Calculated properties

With r2SCAN+rVV10, we obtain for In<sub>2</sub>AgLiSe<sub>4</sub> (space group I-4, no. 82) an energy above the convex hull of 0.0 meV/atom, a cohesive energy per atom of 3.37 eV per atom and a density of 5.13 g/cm3.